Simulation summary

Compound & Space group & Case & Functional & Largest Cu–ligand distance in the first coordination shell [angstrom] & (010) out-of-plane strain [%] \\
\hline
Cu3AgZn2Si2Te8 & C2 & -0.5% biaxial strain in the (010) plane & r2SCAN & 2.575 & 0.586 \\